DFT results

We ran r²SCAN on TaSiAs (P4/nmm) and found that its E_f is -0.54 eV atom⁻¹.
When SrZrPd6 (P4/mmm) is calculated with r²SCAN, the E_f is -0.64 eV atom⁻¹.
We ran rev-vdW-DF2 on Cd3SSb2 (P-6m2, hexagonal) and found that its E_f is -0.08 eV atom⁻¹.
When HgMg2SeTe2 (C222, orthorhombic) is calculated with HSE, the E_f is -0.77 eV atom⁻¹.
When Br5LiNa2Tl2 (C2/m, monoclinic) is calculated with r²SCAN, the E_f is -1.51 eV atom⁻¹.
When Tl2CuUBr8 (P2/m) is calculated with r2SCAN+U, the E_f is -1.05 eV atom⁻¹.
We ran LDA on ordered InGa0.5Al0.5Se3 (C2/c, monoclinic) (remark: doubtful: it includes the strain energy of another functional's geometry) and found that its E_f is -0.53 eV atom⁻¹.
We ran r²SCAN on Ga2Sb2Zr5 (Cmce, orthorhombic) and found that its E_f is -0.79 eV atom⁻¹.